{"compound": "orpiment (As₂S₃)", "system": "uniaxial strain ∥ [001]: -2.4%", "method": "HSE06+D3(BJ)", "theoretical smallest direct gap [eV]": 3.003, "experiment": "unstrained As2S3 (phase not stated): smallest direct gap = 2.9 eV (single crystal, optical absorption and reflectivity)"}
{"compound": "Ba₃Hf₂O₅S₂", "space_group": "I4/mmm", "method": "r2SCAN meta-GGA", "nearest neighbours (Hf–O) [Å]": 2.05, "nearest neighbours (Hf–S) [Å]": 2.62, "nearest neighbours (Ba–O) [Å]": 2.94}
{"compound": "LiNO₃", "space_group": "R-3c", "method": "vdW-DF2", "lowest optical phonon at the zone centre (negative if imaginary) [cm⁻¹]": 142.7}
{"compound": "BiGeTe₃", "space_group": "P-31m", "system": "Te-site vacancy, growth conditions giving the lowest defect formation energy", "method": "r²SCAN+rVV10 with HSE06 band edges", "remark": "further charges may be stable", "formation energy with Fermi level at valence band top (charge 0) [eV]": 1.10, "formation energy with Fermi level at valence band top (charge -2) [eV]": 2.31}
{"compound": "GaAlP₂", "space_group": "R3m", "method": "PET-MAD-S 1.6 (machine-learned potential)", "volume [Å³/atom]": 20.4}
{"compound": "NbWMo₄", "space_group": "Cmmm", "method": "r2SCAN meta-GGA", "absorption of a small sphere in water (400 to 700 nm) [μm²/μm³]": 9.6, "absorption of a small sphere in water (700 to 1350 nm) [μm²/μm³]": 4.1}
{"compound": "Ba₂YSnO₆", "space_group": "Fm-3m", "method": "r2SCAN meta-GGA", "highest NQR line (O) [MHz]": 0.232}
{"compound": "Sc2SiS", "space_group": "Cmcm", "method": "r2SCAN meta-GGA", "unscreened plasma energy of free electrons [eV]": 3.04, "least unscreened plasma energy over polarisations [eV]": 2.67, "lowest plasmon [eV]": 18.08, "sunlight absorbed by an opaque piece [%]": 53, "daylight through a 10 nm film [%]": 42, "width of hyperbolic range [eV]": 0.00}
{"compound": "mullite-type BiMn₂O₅", "method": "r2SCAN meta-GGA", "density [g/cm³]": 7.17, "energy above competing phases [meV/atom]": -62, "cohesive energy [eV/atom]": 4.74, "experiment": "density = 7.133 g/cm³ (pycnometry)"}
{"compound": "PuTa₃O₁₀", "space_group": "Fddd", "method": "r²SCAN shifted to the HSE06 gap", "refractive index at long wavelengths": 2.01, "electronic permittivity": 4.03, "refractive index at 589 nm": 2.04, "birefringence at long wavelengths": 0.132, "birefringence at 589 nm": 0.139, "Abbe number": 41}
{"compound": "InGaS2Se", "space_group": "Cmc21", "system": "-2.25% uniaxial strain along [010]", "method": "r²SCAN+D3(BJ)", "longest distance from S to its first shell of neighbours [Å]": 2.712, "mean transverse strain [%]": 0.297}
{"compound": "Zr₂Se₅S(10-3) slab", "space_group": "Pm", "method": "r²SCAN+rVV10", "surface energy [J/m2]": 0.32}
{"compound": "SrAg₁₂", "space_group": "I4/mmm", "method": "r2SCAN meta-GGA", "reflectance (450 nm) [%]": 80, "reflectance (550 nm) [%]": 86, "reflectance (633 nm) [%]": 88, "reflectance (650 nm) [%]": 89}
{"compound": "La₃Co₂B₂N₃", "space_group": "I4/mmm", "method": "r2SCAN meta-GGA", "density [g/cm³]": 7.14, "energy above competing phases [meV/atom]": 23, "cohesive energy [eV/atom]": 5.88, "states at Fermi level [per eV per atom]": 0.23}
{"compound": "Zr₂Ta₄C₅Si", "space_group": "Pm", "system": "neutral N at an interstitial site, 24-atom supercell, referenced to the pure elements", "method": "r2SCAN meta-GGA", "formation energy [eV]": 0.24}
{"compound": "Mg₄Sn₃S₇", "space_group": "Imm2", "system": "P = 2 GPa", "method": "r²SCANh", "theoretical smallest direct gap [eV]": 1.178}
{"compound": "Au₃In/diamond(001) interface", "method": "r²SCAN with HSE06 band edges", "remark": "this method failed its lab check", "electron barrier [eV]": 4.41, "hole barrier [eV]": 0.89}
{"compound": "LaMgRhIn₃", "space_group": "Pmma", "method": "r2SCAN meta-GGA", "interband ε2 (0.5 eV)": 29, "interband ε2 (0.75 eV)": 18, "interband ε2 (1 eV)": 17, "interband ε2 (1.25 eV)": 30, "interband ε2 (1.5 eV)": 34, "interband ε2 (2 eV)": 29}
{"compound": "SrCaTeSe", "space_group": "R3m", "system": "N on Se's site", "method": "r²SCAN+rVV10 with HSE06 band edges", "remark": "further charges may be stable", "unpaired electrons (charge 0)": 1, "unpaired electrons (charge -1)": 0.00}
{"compound": "K₃LaBi₂O₆", "space_group": "P-3m1", "method": "r2SCAN meta-GGA", "energy above hull [meV/atom]": 0.0, "cohesive energy [eV/atom]": 4.31, "density [g/cm³]": 5.17, "formation energy with spin-orbit coupling [eV/atom]": -1.912}
{"compound": "BeCd₂Zn₅Te₈", "space_group": "R3m", "system": "neutral Te-on-Cd antisite defect (site 2 of 2), 48-atom supercell", "method": "r²SCAN+D3(BJ)", "net spin moment of the cell [μB]": 2, "largest spin moment on one atom [μB]": 0.679}
{"compound": "Ca3Cd2P4", "space_group": "C2/m", "method": "HSE06 hybrid DFT", "theoretical band gap [eV]": 0.22}
{"compound": "Ba₃Ir₂O₉", "space_group": "R-3c", "method": "r2SCAN meta-GGA", "remark": "without LO-TO splitting", "highest zone-center phonon [cm-1]": 754}
{"compound": "La₂S₃", "space_group": "I-42d", "method": "r²SCAN+rVV10", "energy above hull [meV/atom]": 18, "cohesive energy [eV/atom]": 6.06, "density [g/cm³]": 4.98, "experiment": "La2S3 (phase not stated): cohesive energy = 683.6 kcal/mol, or 5.9288 eV per atom, density = 4.91 g/cm³ (284 K)"}